First-principles data

crystal, symmetry, case, theory, remark, result
Cu2S, P43212, Cl on S's site, DFT-HSE06, -, transition level above valence band (+1/0) 1.57 eV; transition level below conduction band (+1/0) 0.16 eV
Ge2ON2, Cmc21, C on N's site, DFT-HSE06, further charges may be stable, transition level above valence band (0/-1) 2.53 eV; transition level below conduction band (0/-1) 1.90 eV
BaInGaF6, P3m1, "F monovacancy, 3d position, fractional coordinates 0.51, 0.49, 0.9", r²SCAN with HSE06 band edges, -, transition level above valence band (0/-1) 2.54 eV; transition level below conduction band (0/-1) 2.27 eV
calcium nitride, R-3c, Si substituting for N, DFT-HSE06, further charges may be stable, transition level above valence band (+1/0) 0.62 eV; transition level below conduction band (+1/0) 1.10 eV
cubic scandium oxide, Ia-3, Mg substituting for Sc, DFT-HSE06, the host may rearrange around Mg_Sc(+1), transition level above valence band (+1/0) 0.51 eV; transition level below conduction band (+1/0) 5.19 eV
tetragonal erbium pyrogermanate, -, Er antisite on the Ge site, r²SCAN with HSE06 band edges, further charges may be stable; 4f levels left out, transition level above valence band (0/-1) 2.16 eV; transition level below conduction band (0/-1) 3.62 eV
Sr2SmSbO6, P21/c, interstitial H, r²SCAN with HSE06 band edges, further charges may be stable; 4f levels left out, transition level above valence band (+1/-1) 4.17 eV; transition level below conduction band (+1/-1) 1.46 eV
ZnIn2Te3Se, P1, Li substituting for Zn, r²SCAN+rVV10 with HSE06 band edges, -, transition level above valence band (0/-1) 0.04 eV; transition level below conduction band (0/-1) 1.60 eV